Simulation summary

At the r2SCAN meta-GGA level, RuAsTe (space group No. 14) shows a cell volume V of 239.2 Å³ and a number of atoms in the cell of 12. At the PET-MAD-S 1.6 (machine-learned potential) level, Sr₃SeTe₂ (space group No. 164) shows a cell volume V (Z = 1) of 210.6 Å³. At the GGA-PBE level, Cd₆Zn₂S₃Se₅ (space group No. 8) shows a cell volume V of 858.5 Å³ and a number of formula units Z of 2. According to r2SCAN meta-GGA, InPd₄Tb₃ (space group No. 123) has a cell volume V (Z = 1) of 163.4 Å³. At the PBE+D3(BJ) level, Bi4P2Te5Se (space group P3m1) shows a cell volume V of 349.3 Å³, a number of formula units Z of 1 and a volume per atom of 29.11 Å³. According to r2SCAN meta-GGA, SnCu₃Ni₃Li (space group No. 38) has a cell volume V (Z = 2) of 196.5 Å³ and a volume per atom of 12.28 Å³. At the PET-OMat-S (machine-learned potential) level, Co₆WMo (space group No. 187) shows a cell volume V of 91.82 Å³ and a number of formula units Z of 1. According to LAK, Mg4Te3Se (space group Pmm2) has a cell volume V of 259.5 Å³ and a number of atoms in the cell of 8. According to MACE-MPA-0 (machine-learned potential), Cu₄PdY (space group No. 160) has a cell volume V (hexagonal axes) of 280.6 Å³ and a number of atoms in the cell of 18. At the r2SCAN meta-GGA level, Ga₂CoFe₅ (space group No. 160) shows a cell volume V (hexagonal axes, Z = 3) of 286.8 Å³. At the r²SCAN+rVV10 level, C₁₅H₇N₃S₂ (space group No. 11) shows a cell volume V of 657.7 Å³ and a number of atoms in the cell of 54. At the MACE-MPA-0 (machine-learned potential) level, BaCl₂ (space group No. 189) shows a cell volume V of 274.0 Å³, a number of formula units Z of 3 and a volume per atom of 30.44 Å³. At the r2SCAN meta-GGA level, Ca6MgGa5 (space group Cmmm) shows a cell volume V (24 atoms) of 602.4 Å³. At the r2SCAN meta-GGA level, Sn₃Pt₄LaSr₂ (space group No. 115) shows a cell volume V (Z = 1) of 248.2 Å³. At the SevenNet-l3i5 (machine-learned potential) level, Ga₃AlSb₄O₁₆ (space group No. 5) shows a cell volume V (48 atoms) of 521.6 Å³. At the PET-OMat-S (machine-learned potential) level, LuOF (space group R-3m) shows a cell volume V (hexagonal axes, Z = 6) of 222.3 Å³.